First-principles data

* monoclinic IrNiSi4 (space group C2/m): DFT (PBE) unit cell volume 347.2 Å³, number of atoms in the cell 24, volume per atom 14.47 Å³
* rhombohedral Pb2HfZrO6 (space group R3m): DFT (PBEsol) unit cell volume (hexagonal axes) 429.3 Å³, number of atoms in the cell 30, volume per atom 14.31 Å³
* tetragonal CaFeO2 (space group P-421m): r2SCAN+U unit cell volume (Z = 2) 102.5 Å³
* monoclinic Mg2CdBi2 (space group P2/m): r2SCAN+rVV10 unit cell volume (10 atoms) 278.1 Å³
* HfZr2Pt3In3 (space group Amm2): PET-OMAD-S (machine-learned potential) unit cell volume 342.4 Å³, number of atoms in the cell 18
* monoclinic AlSBr (space group P21/m): HSE06+D3 unit cell volume 168.8 Å³, number of atoms in the cell 6, volume per atom 28.14 Å³
* cubic tungsten trioxide (WO3) (space group Im-3): PET-OMAD-S (machine-learned potential) unit cell volume (32 atoms) 426.5 Å³
* cubic LiMgAuSn (space group F-43m): optB88-vdW unit cell volume (Z = 4) 303.2 Å³
* FeCoNi4 (space group Pmm2): DFT (PBEsol) unit cell volume (6 atoms) 63.28 Å³
* beta-gallium oxide (space group C2/m): DFT (PBEsol) unit cell volume 211.6 Å³, number of atoms in the cell 20
* tetragonal CaGa2 (space group I41/amd): DFT (r2SCAN) unit cell volume (Z = 4) 269.6 Å³
* orthorhombic CuHgSeCl (space group Pbam): r2SCAN+rVV10 unit cell volume 373.6 Å³, number of atoms in the cell 16
* ScMnBC (space group P4mm): MACE-MPA-0 (machine-learned potential) unit cell volume 87.62 Å³, number of atoms in the cell 8
* hexagonal AsVSe4 (space group P-6m2): PBE+D3(BJ) unit cell volume (Z = 1) 125.2 Å³, volume per atom 20.87 Å³
* monoclinic aluminum phosphide (AlP) (space group C2/m): GFN1-xTB (tight binding) unit cell volume (Z = 4) 182.2 Å³
* orthorhombic HgZn2SeTe2 (space group C222): DFT (PBEsol) unit cell volume 301.6 Å³, number of atoms in the cell 12
* tetragonal Mg3TaPt12 (space group P4/mmm): DFT (r2SCAN) unit cell volume 243.8 Å³, number of formula units Z 1
* monoclinic cesium tetrafluoroantimonate(III) (CsSbF4) (space group C2): DFT (PBEsol) unit cell volume 259.6 Å³, number of atoms in the cell 12
* rhombohedral BiAlO3: MACE-MPA-0 (machine-learned potential) unit cell volume (hexagonal axes, Z = 6) 348.5 Å³
* Zr7Co6 (space group R-3m): DFT (PBEsol) unit cell volume (hexagonal axes) 610.1 Å³, number of formula units Z 3
* WC-type ZrSe (space group P-6m2): DFT (r2SCAN) unit cell volume 40.25 Å³, number of formula units Z 1
* hexagonal TaPbSe2 (space group P-6m2): r2SCAN+SOC unit cell volume (Z = 1) 98.90 Å³
* monoclinic La3Fe2Al3 (space group C2/m): DFT (r2SCAN) unit cell volume (Z = 2) 376.0 Å³
* monoclinic CdZrTa2O8 (space group Cm): DFT (PBE) unit cell volume 323.2 Å³, number of formula units Z 2